DFT results

We ran DFT (r2SCAN) on B4Rh5Ru in C2/m and found that its resistivity times mean free path along worst axis is 15.4 ×10⁻¹⁶ Ω m².
We ran DFT (r2SCAN) on GeIn3Na2 in Cm and found that its resistivity times mean free path along worst axis is 36.3 ×10⁻¹⁶ Ω m².
When Ni2SrTi in P4/mmm is calculated with DFT (r2SCAN), the resistivity times mean free path along worst axis is 23.0 ×10⁻¹⁶ Ω m².
We ran DFT (r2SCAN) on Y2Ni3IrP4 in P-4m2 and found that its resistivity times mean free path along worst axis is 31.8 ×10⁻¹⁶ Ω m².
When As4Pt3ScSr2 in P-4m2 is calculated with DFT (r2SCAN), the resistivity times mean free path along worst axis is 147 ×10⁻¹⁶ Ω m².
We ran DFT (r2SCAN) on ordered ZrAs0.5P0.5 in R3m and found that its resistivity times mean free path along worst axis is 147 ×10⁻¹⁶ Ω m².
When Fe2ZnAl3 in P4/mmm is calculated with DFT (r2SCAN), the resistivity times mean free path along worst axis is 63.3 ×10⁻¹⁶ Ω m².
When Al2CaEu2Ge4 in C2/m is calculated with DFT (r2SCAN), the resistivity times mean free path along worst axis is 262 ×10⁻¹⁶ Ω m² and the spin polarisation of current is 53 %.